Task: estimate the GW (G0W0@HSE06) result for Ag3InF7 (Cm).
Answer: energy separation between the spin-up and spin-down valence band maxima 0.72 eV, separation of the spin-resolved conduction band edges Ec↑ and Ec↓ 1.83 eV, spectral weight of the quasiparticle peak at the VBM 0.62 and quasiparticle weight at the conduction band minimum 0.63